eta-carbide Mo₆Co₆C by r2SCAN meta-GGA => unit cell volume 1291 Å³, number of atoms in the cell 104, volume per atom 12.41 Å³
AgTeF₆ (No. 225) by DFT-LDA => unit cell volume 608.3 Å³, number of atoms in the cell 32
NaIBr₂ (No. 194) by HISS => unit cell volume (Z = 2) 302.7 Å³
SnO₂ (No. 4) by DFT (PBEsol) => unit cell volume (12 atoms) 260.0 Å³
HfMg₂ (No. 227) by DFT (PBEsol) => unit cell volume 503.7 Å³, number of atoms in the cell 24
Ni₂ZnGa (No. 225) by r2SCAN meta-GGA => unit cell volume (16 atoms) 187.7 Å³
Ir₃Si (No. 140) by DFT (PBEsol) => unit cell volume 217.6 Å³, number of atoms in the cell 16, volume per atom 13.60 Å³
GaRhSb₂O₈ (No. 44) by r2SCANh => unit cell volume 260.4 Å³, number of formula units Z 2
La₂AuCuAl₆ (No. 99) by DFT (PBEsol) => unit cell volume (10 atoms) 198.3 Å³
Ti2CoAl3 (R-3m) by HSE06 hybrid DFT => unit cell volume (hexagonal axes) 260.5 Å³, number of atoms in the cell 18
CaCd₂La (No. 225) by r2SCAN meta-GGA => unit cell volume (Z = 4) 465.3 Å³
SrRh₄Sb₂ (No. 136) by r2SCAN meta-GGA => unit cell volume 265.6 Å³, number of atoms in the cell 14, volume per atom 18.97 Å³
Y₂MoO₅ (No. 62) by r2SCAN+U => unit cell volume (32 atoms) 363.8 Å³, volume per atom 11.37 Å³
Cd₂Zn₃SSe₄ (No. 160) by HSE06 hybrid DFT => unit cell volume (hexagonal axes, 30 atoms) 741.9 Å³
Ba₂Te₂SeS₃ (No. 42) by DFT (PBEsol) => unit cell volume 896.5 Å³, number of atoms in the cell 32, volume per atom 28.02 Å³
K₂NiSnO₄ (No. 5) by r2SCAN+U => unit cell volume 257.0 Å³, number of atoms in the cell 16
wurtzite BP (P63mc) by PET-OMAD-S (machine-learned potential) => unit cell volume (Z = 2) 46.23 Å³
LuAgO₂ (No. 194) by DFT (PBEsol) => unit cell volume (8 atoms) 123.3 Å³, volume per atom 15.41 Å³
Ga4AsSb3 (Cmmm) by DFT (PBE) => unit cell volume 367.5 Å³, number of formula units Z 2
Mo2TiVO8 (Pmmm) by r2SCAN meta-GGA (remark: doubtful: the cell isn't fully relaxed) => unit cell volume 129.3 Å³, number of formula units Z 1
Li2TaSbO6 (R-3) by MACE-MPA-0+D3(BJ) (machine-learned potential) => unit cell volume (hexagonal axes, Z = 3) 319.5 Å³
Y₄O₄IBr₃ (No. 8) by MACE-MPA-0+D3(BJ) (machine-learned potential) => unit cell volume 523.2 Å³, number of atoms in the cell 24
Ba₅Si₃ (No. 140) by MACE-MPA-0 (machine-learned potential) => unit cell volume (Z = 4) 1184 Å³
rutile NiF2 (P42/mnm) by r2SCAN meta-GGA => unit cell volume (Z = 2) 66.06 Å³